Computed values

Within DFT-r2SCAN, the (110) facet of CaAl4 (I4/mmm) is found to have a specific surface energy of 0.85 J/m². The (110) surface of Cd2SSe (I41/amd) (3.9 Å film) was studied in r2SCAN+SOC (remark: doubtful: it includes the strain energy of another functional's geometry), where its specific surface energy equals 0.46 J/m². Within DFT-r2SCAN, the (201) facet of BaPdGa (Pnma) is found to have a specific surface energy of 0.59 J/m². The (101) facet of Sr4Bi2O (I4/mmm) (terminated by a half layer of SrO, with Sr beneath) was studied in r2SCAN+rVV10, where its specific surface energy equals 0.78 J/m². Within DFT-r2SCAN, the (103) facet of CaCuSF (P4/nmm) is found to have a specific surface energy of 0.76 J/m². The (110) facet of ZrWMo (Imma) was studied in DFT-r2SCAN, where its specific surface energy equals 3.04 J/m². Within DFT-PBEsol, the (211) surface of Hf2Si (I4/mcm) is found to have a specific surface energy of 2.33 J/m². The (213) facet of Fe2Ni (I4/mmm) was studied in DFT-r2SCAN, where its specific surface energy equals 2.35 J/m². The (111) surface of BeGeP2 (I-42d) was studied in DFT-r2SCAN (remark: may be polar), where its specific surface energy equals 1.29 J/m². Within DFT-r2SCAN, the (001) surface of La3AgZn2 (P4/mmm) (ending in half a plane of Ag over La) is found to have a specific surface energy of 0.97 J/m². Within DFT-r2SCAN, the (001) facet of Mg5Ag9 (Pmma) (differently terminated) is found to have a specific surface energy of 0.89 J/m². The (10-14) surface of HgCd2O3 (R-3m) (ending in O over Cd) was studied in DFT-r2SCAN, where its specific surface energy equals 0.54 J/m². Within r2SCAN+rVV10, the (0001) facet of AlSiTe3 (P-31m) is found to have a specific surface energy of 0.14 J/m². Within DFT-r2SCAN, the (010) facet of LaPdCuSn2 (P21/m) (8.9-Å-thick slab) is found to have a specific surface energy of 1.05 J/m². The (001) surface of LiAgInAlO4 (P21/m) was studied in DFT-r2SCAN, where its specific surface energy equals 0.73 J/m². Within DFT-PBEsol, the (11-20) facet of BaSrAu4 (P6/mmm) (9.5-Å-thick slab) is found to have a specific surface energy of 0.79 J/m².